Simulation summary

| Formula | Space group | Theory | Computed bandgap [eV] |
|---|---|---|---|
| Ca4H6BrCl | No. 12 | GGA-PBEsol | 1.34 |